compound, symmetry, case, functional, maximum PF/τ at room temperature [×10¹⁰ W/(m K² s)], maximum PF/τ at 600 K [×10¹⁰ W/(m K² s)], maximum PF/τ at 900 K [×10¹⁰ W/(m K² s)]
BaLa₂O₄, Fd-3m, conduction-band electrons, HSE06 + SOC, 5.8, 20, 40